Calculated properties

Ba2Pt2Au2BiAsSb2 in Pm | PET-OMat-S (machine-learned potential) | conventional cell volume: 257.1 Å³ | number of atoms in the cell: 10
Sb2SeTe2 in C2/m | LDA | volume of the conventional unit cell (20 atoms): 579.2 Å³
TiCoAs in Pnma | r2SCAN | unit cell volume: 159.4 Å³ | number of atoms in the cell: 12 | volume per atom: 13.28 Å³
TiNH in F-43m | BLYP | unit cell volume: 106.1 Å³ | number of formula units Z: 4
Ca3TiO5 in P4/mbm | r2SCAN | unit-cell volume (Z = 2): 230.6 Å³
NiPa2O6 in Pnnm | r2SCAN+U | conventional cell volume (18 atoms): 267.1 Å³ | volume per atom: 14.84 Å³
RbKNaSb in F-43m | MACE-MPA-0 (machine-learned potential) | cell volume V (16 atoms): 552.6 Å³
ZrS3 in P21/m | PBE+D3(BJ) | conventional cell volume: 161.9 Å³ | number of formula units Z: 2 | volume per atom: 20.24 Å³